Crystal	Symmetry	Functional	Remark	Result
GaRhTh(21-30) surface	P-62m	r²SCAN	-	surface energy 1.4 J/m2
Fe3Cs6Br14	P1	r2SCAN+U+rVV10	-	nearest neighbours (Fe–Br) 2.35 Å; nearest neighbours (Cs–Br) 3.46 Å
Al5Fe5Y2	Pmmm	r²SCAN	metallic, and in good metals electrons carry most of the heat	bulk over shear modulus 1.50; longitudinal sound speed 6.17 km/s; transverse sound speed 3.67 km/s; mean sound speed 4.06 km/s; Debye temperature 478 K; minimum lattice thermal conductivity 1.2 W/(m K)
Co2Sc5Sb	I4/mcm	r²SCAN	-	field gradient Vzz (Co) -2.75 ×10²¹ V/m²; field gradient's asymmetry (Co) 0.74; quadrupole coupling size (Co) 27.9 MHz; highest NQR line (Co) 5.63 MHz; field gradient Vzz (Sb) 7.93 ×10²¹ V/m²; field gradient's asymmetry (Sb) 0.00